DFT results

MoNbN2 (P4/mmm) / PBE / unit-cell volume (4 atoms) 42.46 Å³
MoSi (P2_13) / revTPSS / unit-cell volume (Z = 4) 113.7 Å³
GaAlGeSiAs2 (P3m1) / r²SCAN+rVV10 / unit-cell volume 265.8 Å³ / number of atoms in the cell 12 / volume per atom 22.15 Å³
ZnMnF6 (R-3) / r²SCAN+U / unit-cell volume (hexagonal axes) 280.6 Å³ / number of atoms in the cell 24
CsTlF2 (Fm-3m) / r²SCAN+rVV10 / unit-cell volume (Z = 4) 335.8 Å³ / volume per atom 20.99 Å³
Hf6ZrTiO2 (P4/mmm) / HSE06 / unit-cell volume (10 atoms) 179.7 Å³
Sr2HfS4 (I4/mmm) / HSE06 / unit-cell volume 359.6 Å³ / number of formula units Z 2 / volume per atom 25.69 Å³
Y2N (R-3m) / r²SCAN+rVV10 / unit-cell volume (hexagonal axes) 188.6 Å³ / number of atoms in the cell 9
InGaTeS5 (P1) / LDA / unit-cell volume 198.3 Å³ / number of formula units Z 1
HfZr2CN2 (P-3m1) / PBEsol / unit-cell volume (6 atoms) 71.96 Å³
Cs3RbCa4As2Sb2 (I4mm) / vdW-DF2 / unit-cell volume 1008 Å³ / number of formula units Z 2
Li3BN2 (P42/mnm) / r²SCAN+rVV10 / unit-cell volume 110.3 Å³ / number of atoms in the cell 12 / volume per atom 9.190 Å³
Zr4O4Te3S (I4mm) / rev-vdW-DF2 / unit-cell volume (24 atoms) 456.5 Å³ / volume per atom 19.02 Å³
3R-TaS2 / rVV10 / unit-cell volume (hexagonal axes, Z = 3) 180.0 Å³
GeRe2O6 (P4_2/mnm) / r2SCAN / unit-cell volume (Z = 2) 187.4 Å³
La3CuO2S3 (Pnma) / PBEsol / unit-cell volume 668.9 Å³ / number of atoms in the cell 36